orthorhombic barium gallium selenide BaGa2Se4 (Cccm), 600 K
functional: r2SCAN+rVV10
force from third-order IFCs as % of that from second-order IFCs at classical thermal displacements: 27
percentage contribution of four-phonon processes to the scattering of heat-carrying phonons: 13
percent of lattice heat conduction due to interband phonon tunneling: 10

pyrite-type GeN2, 300 K
functional: r2SCAN meta-GGA
force from third-order IFCs as % of that from second-order IFCs at classical thermal displacements: 9
percentage contribution of four-phonon processes to the scattering of heat-carrying phonons: 2
percent of lattice heat conduction due to interband phonon tunneling: 0.00

PtGeS3 (C2/m), at 600 K
functional: r2SCAN+rVV10
force from third-order IFCs as % of that from second-order IFCs at classical thermal displacements: 22
percentage contribution of four-phonon processes to the scattering of heat-carrying phonons: 19
percent of lattice heat conduction due to interband phonon tunneling: 1

cubic intermetallic NbIr3 (Pm-3m), 600 K
functional: r2SCAN meta-GGA
force from third-order IFCs as % of that from second-order IFCs at classical thermal displacements: 18
percentage contribution of four-phonon processes to the scattering of heat-carrying phonons: 32
percent of lattice heat conduction due to interband phonon tunneling: 1

monoclinic manganese platinum selenide MnPtSe4 (C2/m), 600 K
functional: r2SCAN+rVV10
force from third-order IFCs as % of that from second-order IFCs at classical thermal displacements: 24
percentage contribution of four-phonon processes to the scattering of heat-carrying phonons: 10
percent of lattice heat conduction due to interband phonon tunneling: 1

monoclinic YScSi2O7 (C2), 300 K
functional: r2SCAN meta-GGA
force from third-order IFCs as % of that from second-order IFCs at classical thermal displacements: 13
percentage contribution of four-phonon processes to the scattering of heat-carrying phonons: 8
percent of lattice heat conduction due to interband phonon tunneling: 4

c-BN, 300 K
functional: r2SCAN meta-GGA
force from third-order IFCs as % of that from second-order IFCs at classical thermal displacements: 7
percentage contribution of four-phonon processes to the scattering of heat-carrying phonons: 1
percent of lattice heat conduction due to interband phonon tunneling: 0.00

tetragonal barium gallium aluminum telluride BaGaAlTe4 (P4/nbm), 300 K
functional: r2SCAN+rVV10
force from third-order IFCs as % of that from second-order IFCs at classical thermal displacements: 20
percentage contribution of four-phonon processes to the scattering of heat-carrying phonons: 8
percent of lattice heat conduction due to interband phonon tunneling: 4

Ba(IO3)2 (C2/c), at 300 K
functional: r2SCAN meta-GGA
force from third-order IFCs as % of that from second-order IFCs at classical thermal displacements: 16
percentage contribution of four-phonon processes to the scattering of heat-carrying phonons: 13
percent of lattice heat conduction due to interband phonon tunneling: 19

monoclinic Cu3O2F2 (P21/c), 300 K
functional: r2SCAN meta-GGA
force from third-order IFCs as % of that from second-order IFCs at classical thermal displacements: 19
percentage contribution of four-phonon processes to the scattering of heat-carrying phonons: 14
percent of lattice heat conduction due to interband phonon tunneling: 9

monoclinic calcium nickel ruthenium oxide CaNiRuO6 (C2), 600 K
functional: r2SCAN+U
force from third-order IFCs as % of that from second-order IFCs at classical thermal displacements: 23
percentage contribution of four-phonon processes to the scattering of heat-carrying phonons: 12
percent of lattice heat conduction due to interband phonon tunneling: 18

Hf2Pt2InBi (I-42d), at 600 K
functional: r2SCAN meta-GGA
force from third-order IFCs as % of that from second-order IFCs at classical thermal displacements: 20
percentage contribution of four-phonon processes to the scattering of heat-carrying phonons: 7
percent of lattice heat conduction due to interband phonon tunneling: 5